DFT results

Pd3Pt3Ge2 (Pmmm, #47) by DFT-r2SCAN => density of states at the Fermi level 0.31 per eV per atom
CsNaOsCl6 (C2, #5) by r2SCAN+rVV10 => unsigned on-site spin magnetic moment (Os, w/ SOC) 1.11 μB